Computed values

FeGa2VO6 (C2/c, monoclinic) | r2SCAN+U | G: 68.8 GPa | modulus of elasticity: 182 GPa | Poisson's ratio: 0.32 | mass density: 5.18 g/cc | bulk modulus under hydrostatic loading: 170 GPa | universal elastic anisotropy (AU): 0.31
argon(100) (Fm-3m) on strontium bismuth tantalate (100) (Cmc21) | r2SCAN+rVV10 | work of separation W_sep: 0.163 J/m2 | minimum interfacial distance: 3.26 Å | potential step due to the interface dipole: -0.375 eV
scheelite-type barium tungstate, F substituting for O, in the growth that favours it most | r2SCAN with HSE06 band edges | formation energy at the VBM for charge state +1: -2.54 eV | formation energy at the VBM for charge state 0: 1.73 eV | formation energy at the VBM for charge state -1: 6.69 eV
LuCuSn (P63mc, hexagonal), electrons | HSE06 + spin-orbit coupling | maximum power factor divided by relaxation time at room temperature: 1.1 ×10¹⁰ W/(m K² s) | maximum power factor divided by relaxation time at 600 K: 4.6 ×10¹⁰ W/(m K² s) | maximum power factor divided by relaxation time at 900 K: 10 ×10¹⁰ W/(m K² s)
LaHf4N6 (Cmcm) | r2SCAN | wavelength of the dip in reflectivity: 700 nm | reflectance R(λ_dip): 10 %
Ba2SiSe4 (P21/c, monoclinic) | r2SCAN + spin-orbit coupling | spin-orbit-induced spin splitting in the valence band: 0.00 meV | linear spin-splitting coefficient for holes: 0.00 eV Å | spin-orbit-induced spin splitting in the conduction band: 0.00 meV | conduction-band spin-splitting coefficient α: 0.00 eV Å
Au2CuSn4 (R-3m, rhombohedral) | HSE06 | ΔHf: -0.07 eV per atom
Nb2Fe3Al (P63/mmc) | r2SCAN | bulk modulus B0: 164 GPa
K2AgNiBr6 (R-3, rhombohedral), (10-10)-oriented surface, 4.2 Å film | HSE06 | VBM depth below vacuum: 7.05 eV
copper chromium disulfide (R3m, rhombohedral), (11-20)-oriented surface, outermost layer CuCrS2, subsurface CuCrS2, from the bulk band edges | HSE06 | VBM depth below vacuum: 5.81 eV
BiCu2InSe4 (I-42m, tetragonal) | r2SCAN+rVV10 | average electron effective mass: 0.66 mₑ
A15 Ti3Ir (Pm-3n), Ga substituting for Ti, 1 in 24 | vdW-DF3-opt2 (remark: doubtful: it includes the strain energy of another functional's geometry) | substitutional energy: -0.32 eV
Y6Ir5Ga7 (P63/mcm, hexagonal) | r2SCAN | computed VBM–CBM gap: 0.00 eV
ScCu2Ga2 (Immm) | r2SCAN | L* (CIELAB colour): 74 | color coordinate a*: 5 | CIELAB b* (+ yellow, − blue): 4 | C*: 6
GaGeP (P3m1) | PBEsol | hole effective mass (harmonic mean over directions): 0.127 mₑ | G_Hill: 51.79 GPa | E_Hill: 127.1 GPa | elastic stiffness c11: 154.3 GPa | elastic stiffness c12: 43.44 GPa
Ba3CaIr2O8 (P-3m1, trigonal) | PBEsol (remark: doubtful) | ΔHf: -1.78 eV per atom
Cu2O (Pn-3m), N on O's site next to a vacancy of O | HSE06 | pair binding energy (positive = bound) for N_O× + Vac_O× ⇌ (N_O-Vac_O)×: 0.03 eV | pair binding energy (positive = bound) for N_O′ + Vac_O× ⇌ (N_O-Vac_O)′: 0.12 eV
Pd2ZrSe3 (P21/m, monoclinic) | r2SCAN+rVV10 | L* (CIELAB colour): 62 | color coordinate a*: -2 | CIELAB b* (+ yellow, − blue): -8 | C*: 8
Nb3WIr4 (Pmmm, orthorhombic) | r2SCAN | Drude plasma frequency: 6.53 eV | RMS Fermi velocity: 6.10 ×10⁵ m/s | product of resistivity and mean free path: 7.61 ×10⁻¹⁶ Ω m² | ωp,min: 5.91 eV | max. plasma freq.: 7.04 eV | product of resistivity and electron mean free path along the most favourable axis: 7.03 ×10⁻¹⁶ Ω m²
KLYF (P21/c, monoclinic), electrons | r2SCAN + spin-orbit coupling | thermopower at room temperature for a doping level of 1e+18 cm⁻³: -437 uV/K | thermopower at room temperature for a doping level of 1e+19 cm⁻³: -244 uV/K | thermopower at room temperature for a doping level of 1e+20 cm⁻³: -88 uV/K
Sc4AgAl12 (Im-3m, cubic) | r2SCAN | density of states at the Fermi level: 0.34 per eV per atom
Mn4RhS8 (C2/m, monoclinic), at 300 K | r2SCAN | median free path of the heat carriers: 39 nm | median group velocity of heat-carrying phonons: 2.8 km s⁻¹ | κ-weighted median phonon relaxation time: 13 ps
Sr3Au4Zn2In2 (P-3m1, trigonal) | r2SCAN | absorptive part of the interband relative permittivity at 3 eV: 10 | absorptive part of the interband relative permittivity at 5 eV: 4.7
hexagonal yttrium disilicide, +1.6% uniaxial strain along [0001], other dimensions held | AM05 | computed VBM–CBM gap: 0.00 eV; vs lab value: unstrained YSi2 (phase not stated): band gap 0 eV (metallic, no gap)
Cs2CaSnBr6 (Fm-3m, cubic) | r2SCAN+rVV10 | average Bader volume of Cs: 43.0 Å3 | average Bader volume of Ca: 13.2 Å3 | average Bader volume of Sn: 21.8 Å3 | average Bader volume of Br: 42.4 Å3
Sr3Au3Sn (C2/m, monoclinic) | r2SCAN | density of states at the Fermi level: 0.49 per eV per atom
SmNiB4 (I4/mmm, tetragonal) | r2SCAN | mass density: 6.78 g/cc | signed distance to the hull of all other phases (positive above): -22 meV per atom | N(EF): 0.29 per eV per atom
germanium nitride (I41/amd, tetragonal), Nb substituting for Ge (4-fold site), 1 in 12 | PBEsol+DMFT | highest long-lived on-site d-electron moment in the paramagnetic (PM) phase: 0.526 Bohr magnetons | largest unscreened (instantaneous) d-shell local moment: 1.585 Bohr magnetons
K4GeO4 (P-1) | HSE06 | optical dielectric constant: 2.50 | index of refraction (n): 1.58 | birefringence Δn: 0.014 | normal-incidence reflectance below the band gap: 0.051 | optical polarizability: 13.1 Å³ per formula unit
CuAlxIn1−xSe2 (x = 0.25) (I-42d, tetragonal), random alloy | r2SCAN | atomic volume: 23.8 Å³/atom
Sr8Sb4OF2 (I4/mmm), electrons | r2SCAN + spin-orbit coupling | thermopower at 600 K for a doping level of 1e+18 cm⁻³: -505 uV/K | thermopower at 600 K for a doping level of 1e+19 cm⁻³: -313 uV/K | thermopower at 600 K for a doping level of 1e+20 cm⁻³: -149 uV/K | thermopower at 600 K for a doping level of 1e+21 cm⁻³: -42 uV/K
Ba2Ag2Sn (C2/c, monoclinic) | r2SCAN | resistivity–mean free path product along the worst axis: 337 ×10⁻¹⁶ Ω m²